DFT results

DFT-PBEsol gives rock-salt magnesium selenide a unit cell volume of 161.7 Å³ and a number of formula units Z of 4. r2SCAN+rVV10 gives Na₄O(O₂) in C2/m a unit cell volume (Z = 2) of 188.2 Å³. DFT-r2SCAN gives Zr₂Co₂BeSi in Pmc2₁ a unit cell volume of 168.1 Å³, a number of atoms in the cell of 12 and a volume per atom of 14.01 Å³. DFT-r2SCAN predicts that ReAlSi in I4mm has a unit cell volume of 80.82 Å³, a number of atoms in the cell of 6 and a volume per atom of 13.47 Å³. SevenNet-l3i5 (machine-learned potential) gives Ag3CuSe2 in R32 a unit cell volume (hexagonal axes) of 395.8 Å³ and a number of atoms in the cell of 18. r2SCAN+rVV10 predicts that LaYO₂Te in I4mm has a unit cell volume (10 atoms) of 205.2 Å³ and a volume per atom of 20.52 Å³. DFT-r2SCAN predicts that LaCu4Au in F-43m has a unit cell volume (24 atoms) of 379.4 Å³. DFT-r2SCAN predicts that YHfB4 in P6/mmm has a unit cell volume of 65.46 Å³ and a number of atoms in the cell of 6.